According to r²SCAN+rVV10, Sb3Se4 (space group C2/m) has a plasma energy of 2.24 eV, an rms band velocity at the Fermi level of 5.32 ×10⁵ m/s, a figure of merit ρ0λ of 56.0 ×10⁻¹⁶ Ω m², a lowest free-carrier plasma energy of 0.91 eV, a maximum plasma frequency of 3.19 eV and a ρλ product along the best axis of 31.3 ×10⁻¹⁶ Ω m².
At the LDA level, AlTeAt (space group P-1) shows a cell volume per atom of 35.5 Å3/atom.